Calculated properties

formula & system & theory & formation energy with Fermi level in mid gap [eV] \\
\hline
chalcopyrite AgInTe$_2$ & Te$_\text{i}$, under the most favorable growth conditions for the defect & r2SCAN+rVV10 with HSE06 band edges & 1.62 \\